When hafnium iron germanide (HfFe6Ge6) (Immm, orthorhombic) is calculated with r²SCAN, the mean Bader charge on hafnium atoms is 1.57 e, the mean Bader charge on iron atoms is 0.15 e and the mean Bader charge on germanium atoms is -0.42 e.